DFT results

| Crystal | Symmetry | Theory | Specific heat c_v at 298 K [J/(g K)] |
|---|---|---|---|
| BaGd2Se4 | Pnma | r²SCAN+rVV10 | 0.221 |
| LiSmP4O12 | C2/c | DFT (r2SCAN) | 0.593 |
| magnesium niobium oxide (Mg3Nb6O11) | P-3m1 | DFT (r2SCAN) | 0.470 |
| AgInGeTe4 | I-4 | r²SCAN+rVV10 | 0.210 |
| BaZnSi3O8 | P-1 | DFT (r2SCAN) | 0.521 |
| copper gold fluoride (CuAuF4) | P-1 | DFT (r2SCAN) | 0.389 |
| AgSiP | R3m | DFT (r2SCAN) | 0.383 |
| Ag2SiP2 | I-42d | DFT (r2SCAN) | 0.360 |
| SrCaAuSb | F-43m | r²SCAN+rVV10 | 0.219 |
| vanadium iron aluminum silicide (VFe4AlSi2) | R-3m | DFT (r2SCAN) | 0.462 |
| strontium copper oxide (Sr2CuO3) | Immm | DFT (r2SCAN) | 0.448 |
| YInTeSe | R3m | r²SCAN+rVV10 | 0.237 |
| TiOCl | Pmmn | r²SCAN+U+rVV10 | 0.621 |
| CaCoGe2O6 | C2/c | r²SCAN+U | 0.548 |
| potassium selenide (K2Se3) | Cmc21 | r²SCAN+rVV10 | 0.383 |
| gallium aluminum oxide (GaAl7O12) | R-3 | DFT (r2SCAN) | 0.712 |